Calculated properties

Formula; Space group; Case; Functional; Remark; Result
orthorhombic C2 Cr3; Cmcm; -; v2-sregTM; -; density of states N(E) averaged over approximately EF ± 0.4 eV 0.782 states/eV per atom
infinite-layer SrCuO2; P4/mmm; at 600 K; r²SCAN; -; "κL ∥ a (within one 100 nm grain) 4.3 W/m·K; grain-interior phonon thermal conductivity parallel to b at 100 nm grain size 4.3 W/m·K; intragranular κ_lat along the c axis (grain size 100 nm) 2.4 W/m·K"
orthorhombic Cu1 S4 Ti1 V1; Pmma; -; r²SCAN; -; bulk modulus 98 GPa
orthorhombic Ca1 Ge1 Mg1; Pnma; native Ca interstitial (Caᵢ); r2SCAN with HSE06 band edges; further charges may be stable; "(+2/+1) double donor level above the valence band 0.24 eV; (+2/+1) double donor level below the conduction band 0.05 eV; (+1/0) donor level above the valence band 0.28 eV; (+1/0) donor level below the conduction band 0.01 eV"
hexagonal B1 Ge3 Hf5(21-30) slab; P6₃/mcm; -; r²SCAN; -; E_vac − EF 4.4 eV
trigonal As2 Ga3 Sb1; P31m; -; r2SCAN0; -; computed band-gap energy 1.3 eV
zinc-blende ZnSe; -; vacancy–Li defect pair (VSe–LiZn); HSE; -; "association energy (positive = bound) for Fermi level at the valence band maximum 0.99 eV; association energy (positive = bound) for Fermi level in the middle of the gap 0.99 eV; association energy (positive = bound) for Fermi level at the conduction band minimum 0.44 eV; association energy (positive = bound) for neutral pair from neutral constituents 1.65 eV"
orthorhombic TbCrO₃; -; at 300 K; r2SCAN+U; -; "median free path ℓ of the phonons that carry heat 93 nm; median heat-carrier speed 3.2 km s⁻¹; median τph (heat carriers) 27 ps"